DFT results

Task: estimate the r2SCAN meta-GGA result for Au4ZnGa (Cmc21).
Answer: volume of the unit cell (Z = 4) 418.3 Å³ and volume per atom 17.43 Å³

Q: What does MACE-MPA-0 (machine-learned potential) give for SnIr$_2$Sr$_2$Si (P4mm)?
A: The volume of the unit cell is 146.3 Å³ and the number of formula units Z is 1.

Q: What does r²SCAN+D3(BJ) give for SnVSe$_4$ (P2/m)?
A: The volume of the unit cell is 139.8 Å³, the number of formula units Z is 1 and the volume per atom is 23.30 Å³.

Q: What does r2SCAN meta-GGA give for Pd$_4$Lu$_5$La$_3$ (Pmm2)?
A: The volume of the unit cell is 319.7 Å³ and the number of atoms in the cell is 12.

Task: estimate the PET-OMat-S (machine-learned potential) result for FeScBi$_2$O$_6$ (R3).
Answer: volume of the unit cell (hexagonal axes) 404.1 Å³ and number of formula units Z 3

Task: estimate the r²SCAN+rVV10 result for SnNi$_2$Sb (Pmma).
Answer: volume of the unit cell (Z = 2) 134.3 Å³ and volume per atom 16.79 Å³

Task: estimate the r2SCAN meta-GGA result for GaY$_2$P (Cmcm).
Answer: volume of the unit cell (Z = 4) 377.3 Å³

Q: What does HSE06 hybrid DFT give for Pb4GeS3Se2 (I4mm)?
A: The volume of the unit cell (20 atoms) is 539.4 Å³ and the volume per atom is 26.97 Å³.

Task: estimate the HSE06 hybrid DFT result for Nb4Rh4Bi3Sb (P-43m).
Answer: volume of the unit cell (12 atoms) 244.8 Å³

Task: estimate the PBE+U result for V$_3$Sr$_2$CsO$_{10}$ (P4/mmm).
Answer: volume of the unit cell (Z = 1) 218.7 Å³ and volume per atom 13.67 Å³

Q: What does r2SCAN meta-GGA give for BaCu2O4 (Cmmm)?
A: The volume of the unit cell (14 atoms) is 219.1 Å³.

Task: estimate the HSE06 hybrid DFT result for AlFrTe$_2$ (P6$_3$/mmc).
Answer: volume of the unit cell 273.5 Å³, number of formula units Z 2 and volume per atom 34.19 Å³

Q: What does r2SCAN meta-GGA give for caesium cyanate (CsOCN) (P4mm)?
A: The volume of the unit cell (Z = 1) is 89.52 Å³ and the volume per atom is 22.38 Å³.

Task: estimate the r2SCAN meta-GGA result for TiTa3 (Fm-3m).
Answer: volume of the unit cell (16 atoms) 285.8 Å³ and volume per atom 17.86 Å³

Q: What does r²SCAN+U give for PtMnNiO$_5$ (Cc)?
A: The volume of the unit cell is 327.7 Å³ and the number of formula units Z is 4.

Task: estimate the PBE+D3 result for rock-salt AgBr (Fm-3m).
Answer: volume of the unit cell 188.3 Å³ and number of formula units Z 4

Task: estimate the r2SCAN meta-GGA result for Ga$_2$CuLiS$_4$ (I$\bar{4}$2m).
Answer: volume of the unit cell 304.6 Å³ and number of formula units Z 2

Q: What does HSE06 hybrid DFT give for YKS$_2$ (R$\bar{3}$m)?
A: The volume of the unit cell (hexagonal axes, 12 atoms) is 310.7 Å³ and the volume per atom is 25.89 Å³.

Task: estimate the DFT (PBE) result for antiperovskite InSc$_3$N.
Answer: volume of the unit cell 89.54 Å³, number of atoms in the cell 5 and volume per atom 17.91 Å³

Task: estimate the HSE06 hybrid DFT result for Hf$_3$Ge$_2$ (P4/mbm).
Answer: volume of the unit cell (Z = 2) 188.5 Å³

Q: What does HSE06 hybrid DFT give for RbK5AsBi (P-6m2)?
A: The volume of the unit cell (Z = 1) is 345.1 Å³ and the volume per atom is 43.14 Å³.

Task: estimate the DFT (PBEsol) result for sodium monoxide (Na$_2$O) (P4$_2$/mnm).
Answer: volume of the unit cell (6 atoms) 99.23 Å³ and volume per atom 16.54 Å³

Q: What does r2SCAN meta-GGA give for B1 hafnium(IV) carbide?
A: The volume of the unit cell (Z = 4) is 99.92 Å³ and the volume per atom is 12.49 Å³.

Task: estimate the r²SCAN+U result for FeZnF$_5$ (P$\bar{1}$).
Answer: volume of the unit cell 175.4 Å³ and number of formula units Z 2